an orthorhombic BaY<sub>4</sub>S<sub>6</sub>(0 0 1) slab (space group Cmcm) (outermost layer BaS, subsurface S) was studied in r2SCAN, where its workfunction equals 2.27 eV.